Computed values

| compound | symmetry | functional | result |
|---|---|---|---|
| AcNpN2I | P21/m | r2SCAN+rVV10 | Ac 6d PDOS per atom integrated over occupied states 1.5; actinium 6d band centre (filled states only, valence band top at zero) -3.39 eV; Ac 5f PDOS per atom integrated over occupied states 0.4; actinium 5f band centre (filled states only, valence band top at zero) -3.03 eV; Np 6d PDOS per atom integrated over occupied states 1.8; neptunium 6d band centre (filled states only, valence band top at zero) -3.54 eV |
| FeB-type ThSi | - | derived from the RPA on the volume (on r2SCAN's orbitals) | Th mass concentration at the RPA equilibrium volume 7.96 g/cm³ |
| Hf2AsSe2 | R-3m | r2SCAN+rVV10 | optical dielectric constant (real part, 633 nm) -0.41; imaginary part of the dielectric constant at a wavelength of 633 nm 6.8 |
| orthorhombic TaMoS3Se | Pmc2_1, no. 26 | PBEsol+DMFT | largest long-lived d-shell local moment in the paramagnetic state 0.127 μ_B; largest instantaneous d-shell moment m_inst 1.754 μ_B; QP mass enhancement 1.067 |